DFT results

At the r2SCAN meta-GGA level, the V-Ru compound VRu₃ in #194 shows a saturation magnetisation μ_0M_s of 0.067 T and a spin polarization at the Fermi level of 12 %.